Calculated properties

SevenNet-0 (machine-learned potential) predicts that Ba2AlBiO6 (Fm-3m) has a unit cell volume of 563.5 Å³ and a number of formula units Z of 4. PBE gives rock salt ZrN (Fm-3m) a unit cell volume of 97.09 Å³ and a number of atoms in the cell of 8. HSE06 gives Sn3Se2I2 (C2/m) a unit cell volume of 514.7 Å³, a number of formula units Z of 2 and a volume per atom of 36.76 Å³. GFN1-xTB (tight binding) predicts that PdNi3Si4 (Pm) (remark: doubtful: it relaxed to a cell whose proportions differ from the given one's by over 8%) has a unit cell volume of 115.0 Å³, a number of formula units Z of 1 and a volume per atom of 14.37 Å³. r²SCAN+rVV10 gives Mg6ZnAlSbTe7 (Pma2) a unit cell volume of 1028 Å³ and a number of formula units Z of 2. optB86b-vdW predicts that V2Mo (Fmmm) has a unit cell volume of 167.3 Å³ and a number of atoms in the cell of 12. r2SCAN gives SrCa3Ag6Ga2 (R3m) a unit cell volume (hexagonal axes, 36 atoms) of 789.8 Å³. HSE06 predicts that MnAl6Si2 (P-62m) has a unit cell volume (Z = 1) of 136.3 Å³ and a volume per atom of 15.15 Å³. r²SCAN+rVV10 gives C15H8Cl4N2O (P-1) a unit cell volume (Z = 2) of 695.4 Å³. HSE06 predicts that HfZr2N (C2) has a unit cell volume (16 atoms) of 286.6 Å³. r²SCAN+U predicts that Ca2Ni3Mn2O12 (P-1) has a unit cell volume (Z = 1) of 217.4 Å³ and a volume per atom of 11.44 Å³. MACE-MPA-0 (machine-learned potential) predicts that CdZn4Te5 (I-4m2) has a unit cell volume of 622.7 Å³, a number of atoms in the cell of 20 and a volume per atom of 31.14 Å³.